[r2SCAN+rVV10] GaCa2NaCl6 (space group R3): principal component of the electric field gradient at the sodium site = 0.23 ×10²¹ V/m², η_Q(Na) = 0.00, magnitude of C_Q(Na) = 0.576 MHz, highest nuclear quadrupole resonance frequency of sodium = 0.288 MHz, principal component of the electric field gradient at the gallium site = 1.27 ×10²¹ V/m², η_Q(Ga) = 0.00
[r2SCAN+rVV10] InLaCl4 (space group Pnma): principal component of the electric field gradient at the lanthanum site = -3.76 ×10²¹ V/m², η_Q(La) = 0.44, magnitude of C_Q(La) = 18.7 MHz, highest nuclear quadrupole resonance frequency of lanthanum = 3.93 MHz, principal component of the electric field gradient at the indium site = -1.36 ×10²¹ V/m², η_Q(In) = 0.82
[r²SCAN] Zn4ZrSc3 (space group P4/mmm): principal component of the electric field gradient at the zirconium site = 2.23 ×10²¹ V/m², η_Q(Zr) = 0.00, magnitude of C_Q(Zr) = 9.48 MHz, highest nuclear quadrupole resonance frequency of zirconium = 2.84 MHz
[r2SCAN+U] Ba2La2NiTe2O12 (space group R-3): principal component of the electric field gradient at the tellurium site = 4.58 ×10²¹ V/m², η_Q(Te) = 0.02
[r²SCAN] 2H-copper indium oxide: principal component of the electric field gradient at the copper site = -8.62 ×10²¹ V/m², η_Q(Cu) = 0.00, magnitude of C_Q(Cu) = 45.9 MHz, highest nuclear quadrupole resonance frequency of copper = 22.9 MHz, principal component of the electric field gradient at the indium site = 7.78 ×10²¹ V/m², η_Q(In) = 0.00
[r²SCAN] Au5Sb (space group Cmmm): principal component of the electric field gradient at the antimony site = 5.49 ×10²¹ V/m², η_Q(Sb) = 0.02, magnitude of C_Q(Sb) = 72.1 MHz, highest nuclear quadrupole resonance frequency of antimony = 21.6 MHz
[r²SCAN] ZnNi4La (space group F-43m): principal component of the electric field gradient at the lanthanum site = 0.00 ×10²¹ V/m², principal component of the electric field gradient at the nickel site = -2.37 ×10²¹ V/m², η_Q(Ni) = 0.00, magnitude of C_Q(Ni) = 9.27 MHz, highest nuclear quadrupole resonance frequency of nickel = 4.64 MHz, principal component of the electric field gradient at the zinc site = 0.00 ×10²¹ V/m²
[r²SCAN] InCo8 (space group I4/mmm): principal component of the electric field gradient at the indium site = 0.51 ×10²¹ V/m², η_Q(In) = 0.00, magnitude of C_Q(In) = 9.52 MHz, highest nuclear quadrupole resonance frequency of indium = 1.59 MHz
[r²SCAN] AcCO (space group C2/m): principal component of the electric field gradient at the actinium site = 10.7 ×10²¹ V/m², η_Q(Ac) = 0.28, principal component of the electric field gradient at the carbon site = -6.63 ×10²¹ V/m², η_Q(C) = 0.01, principal component of the electric field gradient at the oxygen site = -0.60 ×10²¹ V/m², η_Q(O) = 0.35
[r²SCAN] Ga2InSr8 (space group Imm2): principal component of the electric field gradient at the indium site = -7.54 ×10²¹ V/m², η_Q(In) = 0.35, magnitude of C_Q(In) = 141 MHz, highest nuclear quadrupole resonance frequency of indium = 23.2 MHz, principal component of the electric field gradient at the gallium site = 3.51 ×10²¹ V/m², η_Q(Ga) = 0.51
[r²SCAN] PdMoHf2 (space group P4/mmm): principal component of the electric field gradient at the hafnium site = 7.78 ×10²¹ V/m², η_Q(Hf) = 0.00, magnitude of C_Q(Hf) = 634 MHz, highest nuclear quadrupole resonance frequency of hafnium = 136 MHz, principal component of the electric field gradient at the molybdenum site = 9.32 ×10²¹ V/m², η_Q(Mo) = 0.00
[r2SCAN+U] chromium vanadate (space group C2/m): principal component of the electric field gradient at the chromium site = 2.14 ×10²¹ V/m², η_Q(Cr) = 0.74, magnitude of C_Q(Cr) = 7.77 MHz, highest nuclear quadrupole resonance frequency of chromium = 4.22 MHz, principal component of the electric field gradient at the vanadium site = -3.41 ×10²¹ V/m², η_Q(V) = 0.02
[r2SCAN+rVV10] KGe5Br11 (space group C2/m): principal component of the electric field gradient at the potassium site = 1.88 ×10²¹ V/m², η_Q(K) = 0.92, magnitude of C_Q(K) = 2.75 MHz, highest nuclear quadrupole resonance frequency of potassium = 1.56 MHz
[r²SCAN] Ga2Mo3O12 (space group Pbcn): principal component of the electric field gradient at the gallium site = 0.58 ×10²¹ V/m², η_Q(Ga) = 0.68, magnitude of C_Q(Ga) = 2.41 MHz, highest nuclear quadrupole resonance frequency of gallium = 1.29 MHz
[r²SCAN] Pt2NiCo (space group Pmmm): principal component of the electric field gradient at the cobalt site = -5.07 ×10²¹ V/m², magnitude of C_Q(Co) = 51.5 MHz, highest nuclear quadrupole resonance frequency of cobalt = 10.7 MHz, principal component of the electric field gradient at the nickel site = 3.12 ×10²¹ V/m²
[r²SCAN] U2BiN2 (space group I4/mmm): principal component of the electric field gradient at the bismuth site = -7.28 ×10²¹ V/m², η_Q(Bi) = 0.90, magnitude of C_Q(Bi) = 74.3 MHz, highest nuclear quadrupole resonance frequency of bismuth = 11.5 MHz, principal component of the electric field gradient at the nitrogen site = 0.34 ×10²¹ V/m², η_Q(N) = 0.93